r2SCAN, harmonic, at constant volume run on GeO2 in C2/m finished: lattice specific heat at 298 K in the harmonic approximation (r2SCAN) = 50.7 J/(mol K) [observed: GeO2 (hexagonal, P3121): heat capacity = 52.1 J/(mol K)]